We ran r²SCAN+rVV10 on Sc$_{3}$Te$_{4}$ (Cmmm) and found that its unit cell volume (14 atoms) is 392.8 Å³ and its volume per atom is 28.06 Å³.
When PbHg2O2 (R-3m) is calculated with r²SCANh, the unit cell volume (hexagonal axes) is 336.9 Å³ and the number of formula units Z is 3.
When cubic perovskite cesium cadmium fluoride is calculated with r²SCAN+rVV10, the unit cell volume (5 atoms) is 88.91 Å³.
We ran DFT-PBEsol on scheelite-type ReRbO$_{4}$ and found that its conventional cell volume (Z = 4) is 449.2 Å³.
When Ru$_{3}$Lu$_{2}$B$_{10}$ (P2/m) is calculated with DFT-PBE, the conventional cell volume (15 atoms) is 145.2 Å³.
When tetragonal FeZr$_{2}$ is calculated with DFT (r2SCAN), the cell volume V is 222.7 Å³, the number of formula units Z is 4 and the volume per atom is 18.56 Å³.
We ran Stillinger-Weber (force field) on Cd$_{3}$S$_{2}$Te (Cc) and found that its conventional cell volume is 662.5 Å³, its number of atoms in the cell is 24 and its volume per atom is 27.60 Å³.
When D019 SnV$_{3}$ is calculated with DFT-PBE, the volume of the conventional unit cell (8 atoms) is 125.1 Å³ and the volume per atom is 15.64 Å³.
We ran DFT-PBE on Sr2AlTaO6 (P4/mmm) and found that its unit cell volume is 123.2 Å³ and its number of atoms in the cell is 10.
We ran SevenNet-0 (machine-learned potential) on Si$_{7}$C (Pmm2) and found that its unit cell volume (Z = 1) is 138.8 Å³ and its volume per atom is 17.35 Å³.
When CuTa (P4/nmm) is calculated with OFR2, the unit-cell volume (4 atoms) is 58.70 Å³.
When Sn$_{2}$Al$_{4}$CoGd$_{2}$ (I4/mmm) is calculated with DFT (r2SCAN), the volume of the conventional unit cell is 369.9 Å³, the number of formula units Z is 2 and the volume per atom is 20.55 Å³.
We ran DFT-PBE on Pt$_{2}$GeSi (Pmc2$_{1}$) and found that its cell volume (8 atoms) is 129.2 Å³ and its volume per atom is 16.15 Å³.
When Cd$_{2}$Cu$_{4}$SiGeSe$_{4}$Te$_{4}$ (P1) is calculated with hybrid DFT (HSE06), the cell volume (16 atoms) is 411.4 Å³ and the volume per atom is 25.71 Å³.
We ran DFT-PBEsol on WSr$_{2}$O$_{4}$ (I4/mmm) and found that its unit cell volume is 195.3 Å³ and its number of atoms in the cell is 14.
When calcite-type InBO$_{3}$ (R$\bar{3}$c) is calculated with hybrid DFT (HSE06), the unit cell volume (hexagonal axes) is 314.4 Å³, the number of formula units Z is 6 and the volume per atom is 10.48 Å³.
We ran DFT-PBE on CuPt-ordered In$_{2}$AsSb (R3m) and found that its conventional cell volume (hexagonal axes, 12 atoms) is 395.6 Å³.
We ran r²SCAN+D4 on spinel LiTi2O4 (Fd-3m) and found that its unit-cell volume (Z = 8) is 585.8 Å³.
When Hf2GaAl6 (C2/m) is calculated with DFT (r2SCAN), the unit-cell volume is 309.4 Å³ and the number of formula units Z is 2.
When TcTiZr (I4mm) is calculated with DFT (r2SCAN), the volume of the conventional unit cell is 106.6 Å³, the number of formula units Z is 2 and the volume per atom is 17.77 Å³.
When InSe (Pnnm) is calculated with PET-MAD-S 1.6 (machine-learned potential) (remark: doubtful: it relaxed to a cell whose proportions differ from the given one's by over 8%), the unit cell volume is 220.2 Å³, the number of formula units Z is 4 and the volume per atom is 27.52 Å³.
We ran MACE-MPA-0 (machine-learned potential) on AlTa (P$\bar{6}$m2) and found that its conventional cell volume (Z = 1) is 33.85 Å³ and its volume per atom is 16.92 Å³.
We ran DFT (r2SCAN) on Pd$_{4}$BaGe$_{4}$ (P4/mbm) and found that its unit cell volume (Z = 2) is 360.5 Å³ and its volume per atom is 20.03 Å³.
When MgLi$_{14}$F$_{16}$ (I4/mmm) is calculated with DFT (r2SCAN), the conventional cell volume (62 atoms) is 521.4 Å³.